zinc-blende InP, at T = 600 K | r2SCAN+rVV10 | third-order force as a percentage of the second-order force for classical thermal displacements 25 | percentage contribution of four-phonon processes to the scattering of heat-carrying phonons 45 | percentage of lattice thermal conductivity from wave-like tunnelling 1
Ba3NiSn2O9 [P-3m1], at 300 K | r2SCAN+U | third-order force as a percentage of the second-order force for classical thermal displacements 21 | percentage contribution of four-phonon processes to the scattering of heat-carrying phonons 6 | percentage of lattice thermal conductivity from wave-like tunnelling 13
Ba3Ge2Mg [Ibam, No. 72], at T = 600 K | r2SCAN | third-order force as a percentage of the second-order force for classical thermal displacements 29 | percentage contribution of four-phonon processes to the scattering of heat-carrying phonons 13 | percentage of lattice thermal conductivity from wave-like tunnelling 21
Ca3Cu2Mg2P4 [P-3m1, No. 164], at T = 600 K | r2SCAN | third-order force as a percentage of the second-order force for classical thermal displacements 27 | percentage contribution of four-phonon processes to the scattering of heat-carrying phonons 12 | percentage of lattice thermal conductivity from wave-like tunnelling 10